Mn5Ni8Sn3 (space group Pm-3m) / r2SCAN / total spin moment per formula unit 23.06 μB
Ca₂Ru₇O₁₈ (space group P1̄) / r2SCAN / total spin moment per formula unit 0.00 μB
La2Al3 (space group Cmce) / r2SCAN / total spin moment per formula unit 0.00 μB
Hf₃VS₈ (space group R3̄m) / MN15-L (remark: doubtful; another spin order may be lower) / total spin moment per formula unit 1.00 μB